First-principles data

r2SCAN+rVV10 run on In4Te3 in No. 58 finished: average phonon frequency of the In atoms = 91 cm-1, average phonon frequency of the Te atoms = 92 cm-1